DFT results

## CsRbTcF6 in No. 163
r2SCAN results
volume per atom: 22 Å3/atom

## BeTe(110) [F-43m] on a CuInS2(110) [I-42d] substrate
HSE06 results
remark: this method missed its lab check
conduction band offset of BeTe with respect to CuInS2: 1.79 eV

## NbBrCl in P3m1
r2SCAN+D3(BJ) results
remark: doubtful: the cells may be in different spin or electronic states, so their differences needn't come from the stated change
min. optical phonon freq. at Γ (imag. as negative): 159.8 cm⁻¹

## La2U2Se7 in No. 44
r2SCAN+rVV10 results
electric field gradient Vzz at La: 10.5 ×10²¹ V/m²
asymmetry parameter η of the La EFG tensor: 0.44
magnitude of the La quadrupole coupling constant: 52.5 MHz
max. NQR freq. (La): 11.0 MHz

## Y2ScIn3Se6 in No. 12
r2SCAN results
volume per atom: 28 Å3/atom

## AuScOSe in No. 17
r2SCAN results
VB1–VB2 splitting: 0.00 eV

## Zr2Ag4Zn3 in No. 69, (001) slab, film 6.7 angstroms in thickness
PBEsol results
vacuum work function: 4.5 eV

## La2FeZnC in No. 123
r2SCAN results
real part of the dielectric function at 633 nm: -1.7
ε″(633 nm): 17

## niobium monophosphide (NbP) in No. 109
r2SCAN results
remark: without scattering by electrons; metallic, and in good metals electrons carry most of the heat; the lattice part leaves out scattering by electrons, so may be too high
phononic thermal conductivity κph parallel to the crystallographic a axis at 300 K from the BTE at the r2SCAN level: 57.72 W/m·K
component of the lattice thermal conductivity tensor along b at 300 K (DFT-r2SCAN, BTE): 57.72 W/m·K
c-axis lattice thermal conductivity at 300 K from the Boltzmann transport equation with r2SCAN: 38.80 W/m·K
directionally averaged lattice thermal conductivity κl at 300 K for a monoisotopic composition (Peierls–Boltzmann equation, r2SCAN): 51.41 W/m·K
r2SCAN Boltzmann-transport lattice thermal conductivity κl along the best-conducting direction at 300 K: 57.72 W/m·K

## Ag2CdGeTe4 in No. 7, temperature: 300
r2SCAN results
c-axis lattice thermal conductivity at 300 K from the Boltzmann transport equation with r2SCAN: 0.87 W/m·K

## YFe2Ge2 in No. 139
r2SCAN results
interband contribution to ε2 at 0.5 eV: 27
interband contribution to ε2 at 0.75 eV: 27
interband contribution to ε2 at 1 eV: 28
interband contribution to ε2 at 1.25 eV: 26
interband contribution to ε2 at 1.5 eV: 24
interband contribution to ε2 at 2 eV: 15

## TiGe3N5 in No. 160
r2SCAN results
volume per atom: 11 Å3/atom

## Ga2Ge2O7 in No. 12
r2SCAN results
conduction-band density-of-states effective mass: 0.29 m0
NC (300 K): 3.8e+18 cm^-3
E_CB2 − E_CB1: 3.89 eV
hole eff. mass: 2.5 m0
hole DOS effective mass: 4.4 m0
effective density of states at the valence band edge at 300 K: 2.3e+20 cm^-3

## CuV3O8 in No. 2
PBEsol results
net magnetization: 0.0 μ_B/atom

## HfTiN2 in R-3m
r2SCAN results
energy below which phonons contribute half of the electrical resistivity at 77 K: 18 meV

## NaBCl4 in I-42m
r2SCAN results
E_hull: 13 meV/atom
cohesive energy: 3.51 eV/atom
D_calc: 2.08 g/cm³

## BaAgBiTe3 in No. 11
HSE06 with spin–orbit coupling results
thermoelectric power of the undoped crystal at 300 K: -530 uV/K
thermoelectric power of the undoped crystal at 600 K: -288 uV/K
thermoelectric power of the undoped crystal at 900 K: -204 uV/K

## inverse spinel nickel gallium oxide in No. 91
r2SCAN+U results
average on-site harmonic force constant for nickel: 243 N/m
average on-site harmonic force constant for gallium: 306 N/m
average on-site harmonic force constant for oxygen: 240 N/m

## Hf2Ni in No. 140
r2SCAN results
ΔEf: -0.3 eV/atom

## PbTiSiO5 in No. 15
r2SCAN shifted to the HSE06 gap results
refractive index at 589 nm for light polarized almost perpendicular to the bc plane: 2.20
refractive index along the b axis at 589 nm: 2.26
index of refraction at 589 nm for light polarized 5° from the c-axis: 2.36

## MgLi2SnTe4 in No. 82, at 1 gigapascals
r2SCAN results
min. optical phonon freq. at Γ (imag. as negative): 42.94 cm⁻¹

## Na3TbAc2S6 in No. 12
r2SCAN+rVV10 results
remark: 4f levels left out
theoretical minimum direct band gap: 2.98 eV
theoretical Eg (with SOC): 2.84 eV
theoretical minimum direct band gap with spin-orbit coupling: 2.96 eV

## Hf4RuRh3 in No. 123
r2SCAN results
Hf 5d partial density of states at the Fermi level per eV per Hf atom: 0.67
Ru 4d partial density of states at the Fermi level per eV per Ru atom: 0.52
Rh 4d partial density of states at the Fermi level per eV per Rh atom: 0.72

## Tl2HgSnS4 in No. 121
r2SCAN+rVV10 shifted to the HSE06 gap results
theoretical absorption onset energy minus bandgap: 0.86 eV
photon energy at which the direct absorption coefficient reaches 10 μm⁻¹: 2.73 eV
α_dir(589 nm): 0.11 per μm
photovoltaic efficiency limit of a 0.5 μm film from direct optical transitions: 9.8 %